{"formula": "Mn2Pb5BiO10", "sg": "I4/mmm", "xc": "r2SCAN", "remark": "another spin order may be lower", "magnetic moment [μB/formula unit]": 6.98}
{"formula": "MnNi2P2", "sg": "P-3m1", "xc": "r²SCAN+rVV10", "total spin moment per formula unit [μB]": 0.00}
{"formula": "VCr3Al5", "sg": "Imm2", "xc": "LDA", "remark": "another spin order may be lower", "total spin moment per formula unit [μB]": 1.74}
{"formula": "Ca2TaMoO6", "sg": "P21/m", "xc": "r²SCAN+U", "net magnetic moment [μB/formula unit]": 0.00}
{"formula": "Mn6C2O", "sg": "P42/mnm", "xc": "r²SCAN+rVV10", "remark": "another spin order may be lower", "net moment per formula unit [μB]": 17.74}
{"formula": "BaEuAuAs", "sg": "F-43m", "xc": "PBE", "magnetic moment per formula unit [μB]": 7.0}
{"formula": "Zr3Cu4Ge2", "sg": "P-62m", "xc": "r2SCAN", "magnetic moment [μB/formula unit]": 0.00}
{"formula": "Mo2Mn", "sg": "I4/mmm", "xc": "PBEsol", "remark": "not the ground state", "total magnetic moment per formula unit [μB]": 0.95}
{"formula": "Sr2CuFeO5", "sg": "Pmmm", "xc": "r²SCAN+U", "total spin moment [μB per formula unit]": 4.38}
{"formula": "BiNb2O7", "sg": "P1", "xc": "r²SCAN+rVV10", "magnetic moment [μB/formula unit]": 0.00}
{"formula": "LiBF4", "sg": "I41/amd", "xc": "r²SCAN+rVV10", "total spin moment [μB per formula unit]": 0.00}
{"formula": "NaLiLa4Co2O12", "sg": "R-3", "xc": "r2SCAN", "total magnetic moment [μB per formula unit]": 4.0}
{"formula": "LiPrO2", "sg": "P21/c", "xc": "r2SCAN", "remark": "4f moments left out", "total magnetic moment per formula unit [μB]": 0.00}
{"formula": "RhPtBe2", "sg": "Fm-3m", "xc": "r2SCAN", "total spin moment [μB/formula unit]": 0.00}
{"formula": "SrCoCO2", "sg": "P4/mmm", "xc": "LDA", "remark": "another spin order may be lower", "net magnetic moment [μB/formula unit]": 0.58}
{"formula": "Ca4FeAl5Si6O24(OH)2", "sg": "Pm", "xc": "r²SCAN+U", "total spin moment [μB/formula unit]": 0.00}